1. Cu2Zr (P6/mmm): r2SCAN energy above the convex hull 22 meV/atom, energy of cohesion 4.65 eV per atom, electronic DOS g(EF) 0.43 per eV per atom, Sommerfeld constant without mass enhancement 3.06 mJ/(mol K²), density 7.99 g/cc
2. Ge5Te6 (R-3m): r2SCAN+rVV10 energy above the convex hull 24 meV/atom, energy of cohesion 3.25 eV per atom, electronic DOS g(EF) 0.50 per eV per atom, Sommerfeld constant without mass enhancement 13.0 mJ/(mol K²), density 6.31 g/cc, SOC-corrected formation energy -0.037 eV per atom